First-principles data

crystal	space group	theory	result
V₃TiCN₃	Pm3̄m	rMS-RPBEl	unit cell volume 71.90 Å³; number of atoms in the cell 8
Ti₁₅PtO₃₂	C2	DFT-r2SCAN	volume of the conventional unit cell 985.0 Å³; number of atoms in the cell 96; volume per atom 10.26 Å³
SnNi₈Gd₂Ge	Immm	PET-OMat-S (machine-learned potential)	unit cell volume 356.2 Å³; number of formula units Z 2
YCsP₂S₇	P2₁/c	r²SCAN+rVV10	unit cell volume 1121 Å³; number of formula units Z 4